monoclinic Ga₂O₃, H–O defect pair (Hᵢ–Oᵢ) / DFT-HSE06 / net spin moment (charge +2): 1 μB / net spin moment (charge +1): 0 μB / net spin moment (charge -1): 0 μB
hafnon (HfSiO₄), Hf vacancy (V_Hf) / DFT-HSE06 (remark: v_Hf(-4) may not be converged) / net spin moment (charge -4): 0 μB
monoclinic HfO2 (P21/c), C on O's site next to interstitial F / DFT-HSE06 (remark: the host may rearrange around C_O–F_i(-1); C_O–F_i can rearrange into a lower defect) / net spin moment (charge -1): 0 μB
alpha-Al2O3 (R-3c), N on O's site next to N on O's site / DFT-HSE06 / net spin moment (charge +2): 2 μB / net spin moment (charge +1): 1 μB / net spin moment (charge 0): 0 μB / net spin moment (charge -1): 1 μB / net spin moment (charge -2): 0 μB
w-AlN, Ca–Li defect pair (Ca_Al–Li_Al) / DFT-HSE06 (remark: the host may rearrange around Ca_Al–Li_Al(+2)) / net spin moment (charge +2): 3 μB